Calculated properties

Calculations on PdAu5Ni4 intermetallic (space group Cmmm) with PBEsol+DMFT yield an electronic specific heat coefficient Cel/T of 106.6 mJ/(mol K²). With PBEsol+DMFT, we obtain for the hafnium vanadium tin sulfide HfVSn2S8 (space group P3m1) ((0001) in-plane biaxial strain of +0.5%) an electronic specific heat coefficient Cel/T of 59.16 mJ/(mol K²). With PBEsol+DMFT, we obtain for La2RhGa intermetallic (space group Amm2) an electronic specific heat coefficient Cel/T of 6.940 mJ/(mol K²). With PBEsol+DMFT, we obtain for the hafnium nickel silicide HfNiSi3 (space group P2/m) ((100) in-plane biaxial strain of -1.6%) an electronic specific heat coefficient Cel/T of 2.220 mJ/(mol K²).